Simulation summary

formula; symmetry; method; result; measured
Ga4Ni6Sr; P-6m2, no. 187; r2SCAN; "energy above hull 73 meV/atom; cohesive energy 4.05 eV/atom; states at Fermi level 0.54 per eV per atom; unenhanced Sommerfeld coefficient 14.1 mJ/(mol K²); density 7.73 g/cm³"; -
YMg4Cu2; Cmmm; r2SCAN; "energy above hull 48 meV/atom; cohesive energy 2.77 eV/atom; states at Fermi level 0.49 per eV per atom; unenhanced Sommerfeld coefficient 8.05 mJ/(mol K²); density 3.67 g/cm³"; -
Au2Ba3Ge2; Immm, no. 71; r2SCAN; "energy above hull 83 meV/atom; cohesive energy 3.64 eV/atom; states at Fermi level 0.51 per eV per atom; unenhanced Sommerfeld coefficient 8.47 mJ/(mol K²); density 7.10 g/cm³; formation energy with spin-orbit coupling -0.675 eV/atom"; -
HgCd5O6; C2/m; r2SCAN; "energy above hull 39 meV/atom; cohesive energy 2.99 eV/atom; states at Fermi level 0.05 per eV per atom; unenhanced Sommerfeld coefficient 1.3 mJ/(mol K²); density 8.97 g/cm³; formation energy with spin-orbit coupling -1.077 eV/atom"; -
L12 yttrium trialuminide (YAl3); -; r2SCAN; "energy above hull 29 meV/atom; cohesive energy 4.16 eV/atom; states at Fermi level 0.27 per eV per atom; unenhanced Sommerfeld coefficient 2.60 mJ/(mol K²); density 3.69 g/cm³"; YAl3 (phase not stated): density 3.613 g/cm³ (X-ray density)
NpAg3Li2S6; C2/m, no. 12; r2SCAN; "energy above hull 90 meV/atom; cohesive energy 3.64 eV/atom; states at Fermi level 0.36 per eV per atom; unenhanced Sommerfeld coefficient 10.2 mJ/(mol K²); density 5.62 g/cm³; formation energy with spin-orbit coupling -0.832 eV/atom"; -
B2 RuV; -; r2SCAN; "energy above hull 16 meV/atom; cohesive energy 5.80 eV/atom; states at Fermi level 0.97 per eV per atom; unenhanced Sommerfeld coefficient 4.58 mJ/(mol K²); density 9.38 g/cm³"; -
BaCu2GaSe4; I-42m; r2SCAN; "energy above hull 73 meV/atom; cohesive energy 3.72 eV/atom; states at Fermi level 0.49 per eV per atom; unenhanced Sommerfeld coefficient 9.28 mJ/(mol K²); density 5.59 g/cm³"; -
RhSn; P63/mmc; r2SCAN; "energy above hull 11 meV/atom; cohesive energy 4.83 eV/atom; states at Fermi level 0.36 per eV per atom; unenhanced Sommerfeld coefficient 1.68 mJ/(mol K²); density 9.66 g/cm³; formation energy with spin-orbit coupling -0.473 eV/atom"; -
AlPd12La4; Im-3m, no. 229; r2SCAN; "energy above hull 0.0 meV/atom; cohesive energy 4.91 eV/atom; states at Fermi level 0.22 per eV per atom; unenhanced Sommerfeld coefficient 8.8 mJ/(mol K²); density 9.72 g/cm³"; -
LaIn; Cmcm; r2SCAN; "energy above hull 26 meV/atom; cohesive energy 3.80 eV/atom; states at Fermi level 0.42 per eV per atom; unenhanced Sommerfeld coefficient 1.98 mJ/(mol K²); density 6.99 g/cm³"; -
GaCuLa2; Pmmn, no. 59; r2SCAN; "energy above hull 42 meV/atom; cohesive energy 4.05 eV/atom; states at Fermi level 0.59 per eV per atom; unenhanced Sommerfeld coefficient 5.52 mJ/(mol K²); density 6.87 g/cm³"; -